Simulation summary

Calculations on Tl3BiTe4 (I4/mmm) with hybrid DFT (HSE06) yield a cell volume V (Z = 2) of 536.3 Å³.
With PET-OMat-S (machine-learned potential), we obtain for MgLa₂CoCd (No. 123) a cell volume V (Z = 1) of 140.5 Å³ and a volume per atom of 28.10 Å³.
Calculations on PrPdSb₂ (No. 129) with r2SCAN+rVV10 yield a cell volume V (8 atoms) of 199.8 Å³.
Calculations on ordered Cd₀.₅Hg₀.₂₅Zn₀.₂₅Te (No. 115) with DFT-PBEsol yield a cell volume V (8 atoms) of 261.4 Å³.
Calculations on PdCu₂Zn₃ (No. 123) with DFT (LDA) yield a cell volume V of 73.40 Å³, a number of atoms in the cell of 6 and a volume per atom of 12.23 Å³.
Calculations on CaLaRhPt (No. 38) with sX-LDA yield a cell volume V (Z = 2) of 179.4 Å³.
Calculations on LaPbSbO₆ (No. 149) with BLYP yield a cell volume V of 142.8 Å³ and a number of formula units Z of 1.
Calculations on Nb2TaVGe4Sb4 (I4mm) with PET-OMat-S (machine-learned potential) yield a cell volume V (24 atoms) of 457.4 Å³ and a volume per atom of 19.06 Å³.
With r2SCAN+rVV10, we obtain for YAu2InSe5 (P21/m) a cell volume V of 919.1 Å³ and a number of formula units Z of 4.
With DFT (r2SCAN), we obtain for Ba₄CoS₅ (No. 62) a cell volume V of 1168 Å³ and a number of atoms in the cell of 40.
With DFT (r2SCAN), we obtain for Ca₄MnN₄ (No. 2) a cell volume V of 268.4 Å³ and a number of formula units Z of 2.
Calculations on YNi₂Zn₄ (No. 139) with HISS yield a cell volume V (Z = 2) of 205.5 Å³.